Computed values

Ag1 Co1 Cu6 [Pmm2] by GGA-PBEsol → volume of the unit cell 95.59 Å³, number of formula units Z 1, volume per atom 11.95 Å³
Cu1 In2 S4 [I-4] by MACE-MPA-0 (machine-learned potential) → volume of the unit cell 335.0 Å³, number of formula units Z 2
C1 Co1 Sc1 Si1 [Pmc2_1] by MACE-MPA-0 (machine-learned potential) → volume of the unit cell 320.1 Å³, number of formula units Z 6
Ru2Pt [P-3m1] by GGA-PBE → volume of the unit cell (3 atoms) 43.40 Å³
As1 Co3 O7 [R3m] by PBE+U → volume of the unit cell (hexagonal axes, 33 atoms) 393.0 Å³
Al1 As3 Ga2 [P3m1] by r2SCAN+D3(BJ)-ATM+SOC → volume of the unit cell 135.3 Å³, number of formula units Z 1, volume per atom 22.54 Å³
C4 N5 S3 [P-1] by r2SCAN+rVV10 → volume of the unit cell (Z = 2) 325.7 Å³
SnPb3 [Pmmn] by r²SCAN → volume of the unit cell 322.6 Å³, number of formula units Z 2
As4 Mg1 [P4_12_12] by r²SCAN → volume of the unit cell 469.6 Å³, number of atoms in the cell 20, volume per atom 23.48 Å³
Ac1 Cl6 Cs3 [R-3c] by GGA-PBE → volume of the unit cell (hexagonal axes) 2716 Å³, number of formula units Z 6, volume per atom 45.26 Å³
V3Sn [Cmcm] by r²SCAN → volume of the unit cell (Z = 4) 250.6 Å³, volume per atom 15.66 Å³
Pt1 Si3 Ti4 [Cmmm] by vdW-DF3-opt1 → volume of the unit cell (16 atoms) 229.8 Å³, volume per atom 14.37 Å³